DFT results

We ran PBEsol on Ga3AlB3N7 (R3m) and found that its conventional cell volume (hexagonal axes, 42 atoms) is 372.1 Å³ and its volume per atom is 8.860 Å³.
We ran MACE-MPA-0 (machine-learned potential) on BaPAs (P2_1/m) (remark: doubtful: it relaxed to a cell whose proportions differ from the given one's by over 8%) and found that its conventional cell volume is 168.8 Å³ and its number of atoms in the cell is 6.